| Compound | Space group | Functional | Remark | Result |
|---|---|---|---|---|
| In4Sb2S9 | P-3c1, No. 165 | HSE06 + SOC | - | 900 K intrinsic carrier concentration 4.8e+16 per cm³ |
| InMg2CuSe4 | Cm, No. 8 | HSE06 + SOC | - | 600 K intrinsic carrier concentration 1.5e+15 per cm³; 900 K intrinsic carrier concentration 7.9e+16 per cm³ |
| tetragonal TlInTe2 | I4/mcm | r2SCAN + SOC | The undoped crystal's own electrons and holes change the coefficient by 10 μV/K or more up to 10¹⁸ per cm³ at 600 K and up to 10¹⁹ at 900 K, and the second set's often at heavier doping and lower temperature too. Those values hang on the gap, and on giving electrons and holes the same relaxation time. r2SCAN usually makes a gap too narrow. HSE06 gives these bands a gap of 0.84 eV | 300 K intrinsic carrier concentration 3.9e+13 per cm³; 600 K intrinsic carrier concentration 7e+16 per cm³; 900 K intrinsic carrier concentration 1.2e+18 per cm³ |
| Ag2BaGeSeS3 | P1, No. 1 | HSE06 + SOC | - | 900 K intrinsic carrier concentration 3.2e+15 per cm³ |
| quaternary Heusler AlCoFeTi | - | r2SCAN + SOC | The undoped crystal's own electrons and holes change the coefficient by 10 μV/K or more up to 10¹⁹ per cm³ at 600 K and up to 10²⁰ at 900 K, and the second set's often at heavier doping and lower temperature too. Those values hang on the gap, and on giving electrons and holes the same relaxation time. HSE06 gives these bands a gap of 1.43 eV | 300 K intrinsic carrier concentration 2.9e+16 per cm³; 600 K intrinsic carrier concentration 5.4e+18 per cm³; 900 K intrinsic carrier concentration 4.2e+19 per cm³ |
| GaYTe3 | Ama2, No. 40 | HSE06 + SOC | - | 600 K intrinsic carrier concentration 6.2e+15 per cm³; 900 K intrinsic carrier concentration 2e+17 per cm³ |
| ZrInAgS4 | Imma, No. 74 | r2SCAN + SOC | The undoped crystal's own electrons and holes change the coefficient by 10 μV/K or more up to 10¹⁸ per cm³ at 900 K, and the second set's often at heavier doping and lower temperature too. Those values hang on the gap, and on giving electrons and holes the same relaxation time. r2SCAN usually makes a gap too narrow. HSE06 gives these bands a gap of 1.45 eV | 600 K intrinsic carrier concentration 1.2e+16 per cm³; 900 K intrinsic carrier concentration 5.2e+17 per cm³ |
| Ca3Ge2P4 | P21/c, No. 14 | HSE06 + SOC | - | 900 K intrinsic carrier concentration 1.9e+16 per cm³ |
| NiLiH3 | Pm-3m, No. 221 | HSE06 + SOC | - | 300 K intrinsic carrier concentration 1e+22 per cm³; 600 K intrinsic carrier concentration 1e+22 per cm³; 900 K intrinsic carrier concentration 1e+22 per cm³ |
| PdCs2I6 | Fm-3m, No. 225 | HSE06 + SOC | - | 600 K intrinsic carrier concentration 2.1e+18 per cm³; 900 K intrinsic carrier concentration 1.6e+19 per cm³ |
| distorted perovskite HfSrS3 | - | r2SCAN + SOC | - | 900 K intrinsic carrier concentration 2.9e+15 per cm³ |
| Zn2SnSiP4 | I-4 | r2SCAN + SOC | - | 900 K intrinsic carrier concentration 1e+16 per cm³ |